DFT results

Within DFT-r2SCAN, YCuAl4Ge2 (R-3m) is found to have a shear modulus of 63.2 GPa, a Young's modulus of 154 GPa, a Poisson ratio of 0.22, a density of 4.49 g/cm³, a hydrostatic bulk modulus of 89.8 GPa and a universal anisotropy index of 0.18.